DFT results

- MnFe3Pd [I4mm]: TASK (remark: another spin order may be lower) total spin moment per formula unit 12.63 μB
- DyRu2Si2 [I4/mmm]: PBEsol (remark: other calculations of this phase find no net moment) total spin moment 4.80 μB per formula unit
- Ca2ZnMn3N4 [P3m1]: r2SCAN+rVV10 magnetic moment 0.00 μB per formula unit
- A15 V3Si: PBE+D3 net moment 0.00 μB per formula unit
- Tm6AuBi2 [P-62m]: r²SCAN (remark: 4f moments left out) net moment 4.37 μB/formula unit
- KNaHF [R3m]: r²SCAN total spin moment 0.00 μB per formula unit
- Sc3MnIn3Ge2 [P-62m]: r²SCAN magnetic moment per formula unit 0.00 μB
- MgB2S4 [P42/m]: r2SCAN+rVV10 magnetic moment 0.00 μB/formula unit
- Mn3Ga [P63/mmc]: rSCAN (remark: not the ground state) total magnetic moment 5.92 μB/formula unit
- MgFePt2 [P4/mmm]: PBEsol (remark: doubtful: it relaxed to a cell whose proportions differ from the given one's by over 8%; other calculations of this phase find no net moment) net moment 3.42 μB per formula unit
- Ba3CaCo2O8 [P-3m1]: r²SCAN (remark: not the ground state) magnetic moment 10.00 μB/formula unit
- Sr2Ir3Al [P63/mmc]: r²SCAN magnetic moment 0.00 μB per formula unit
- NiRhVO5 [C2/c]: r2SCAN+U net magnetic moment 0.00 μB per formula unit
- SrCoGe [I41md]: r²SCAN total spin moment per formula unit 0.00 μB
- Li2CuCo2O6 [C2/m]: r2SCAN+U magnetic moment per formula unit 0.00 μB
- Na2Cu5Si4O14 [P-1]: r2SCAN+U net moment 0.00 μB/formula unit